Simulation summary

[DFT (r2SCAN)] Ti7Mn8Ga in R3m: unit-cell volume (hexagonal axes) = 709.9 Å³, number of atoms in the cell = 48
[r²SCAN-L] CuSn4 in Ccce: unit cell volume = 487.7 Å³, number of atoms in the cell = 20, volume per atom = 24.39 Å³
[hybrid DFT (HSE06)] K2TlPO4 in Imm2: cell volume V = 284.0 Å³, number of atoms in the cell = 16, volume per atom = 17.75 Å³
[r²SCAN+rVV10] PbCdBr4 in P212121: volume of the conventional unit cell (Z = 4) = 766.1 Å³
[hybrid DFT (HSE06)] ordered GaSb0.875P0.125 in F-43m: unit-cell volume (64 atoms) = 1776 Å³, volume per atom = 27.75 Å³
[hybrid DFT (HSE06)] ordered Ge0.25Si0.75 in P-4m2: cell volume = 82.92 Å³, number of atoms in the cell = 4
[hybrid DFT (HSE06)] Ti4AuInC2 in P-6m2: unit-cell volume = 114.1 Å³, number of formula units Z = 1, volume per atom = 14.27 Å³
[r²SCAN+rVV10] Ba3P4 in Fdd2: unit cell volume = 1670 Å³, number of atoms in the cell = 56
[optB86b-vdW] In3Te2Se2 in P-3m1: unit cell volume = 225.7 Å³, number of formula units Z = 1
[rev-vdW-DF2] ordered Hf0.5Zr0.5S1.75Te0.25 in Cm: cell volume V (24 atoms) = 561.3 Å³
[hybrid DFT (HSE06)] Nb6Mo2WPt3 in Immm: conventional cell volume = 397.8 Å³, number of atoms in the cell = 24, volume per atom = 16.58 Å³
[DFT-PBE] Mg3Au in P63/mmc: unit cell volume = 163.7 Å³, number of atoms in the cell = 8
[r²SCAN+rVV10] NiPd2Sn4 in P1: unit cell volume = 136.0 Å³, number of formula units Z = 1
[DFT-PBEsol] Al5N2P2Sb in R3m: unit cell volume (hexagonal axes, 30 atoms) = 513.4 Å³
[TPSS] TiZrInGa in P4mm: volume of the unit cell = 74.19 Å³, number of formula units Z = 1
[DFT (r2SCAN)] Fe6AlSn in P4/mmm: cell volume = 103.8 Å³, number of formula units Z = 1
[DFT (r2SCAN)] Mo2CrRuN4 in P-3m1: volume of the unit cell (8 atoms) = 76.02 Å³
[hybrid DFT (HSE06)] Nb4Pt in Fmmm: volume of the unit cell (Z = 4) = 343.8 Å³
[DFT (r2SCAN)] B20 nickel monosilicide in P213: unit cell volume = 88.88 Å³, number of atoms in the cell = 8
[DFT-PBEsol] CaAg2SiS4 in I-42m: unit-cell volume (16 atoms) = 355.0 Å³, volume per atom = 22.19 Å³
[r²SCAN+rVV10] Rb2CdBr4 in P21/m: conventional cell volume = 511.6 Å³, number of formula units Z = 2
[DFT (r2SCAN)] Co3Cd2B2 in Cmmm: volume of the conventional unit cell (14 atoms) = 166.1 Å³
[r²SCAN+rVV10] MgBe7Te8 in Cmc21: cell volume V = 1512 Å³, number of atoms in the cell = 64
[DFT-PBEsol] HfVO4 in Pc: volume of the conventional unit cell (Z = 2) = 124.5 Å³, volume per atom = 10.37 Å³
[TM] SrPdCl4 in I4/mcm: cell volume V = 599.9 Å³, number of atoms in the cell = 24
[PET-OMat-S (machine-learned potential)] MgAu2SiS4 in I-42m: volume of the conventional unit cell (16 atoms) = 347.5 Å³
[PET-OMat-S (machine-learned potential)] InGa2NAs2 in Cm: cell volume (Z = 2) = 247.5 Å³
[PBE+U] InCr2SbO8 in C2/c: unit cell volume = 520.3 Å³, number of formula units Z = 4
[DFT-PBEsol] MnIn in P6/mmm: volume of the conventional unit cell (6 atoms) = 113.1 Å³
[r²SCAN+rVV10] FrAgAt2 in P4/nmm: volume of the conventional unit cell = 362.2 Å³, number of formula units Z = 2, volume per atom = 45.27 Å³
[non-SCC DFTB (tight binding)] disilicon carbide in C2221: unit cell volume (Z = 8) = 351.1 Å³
[DFT (r2SCAN)] ordered AlP0.8Sb0.2 in Imm2: unit-cell volume = 441.6 Å³, number of atoms in the cell = 20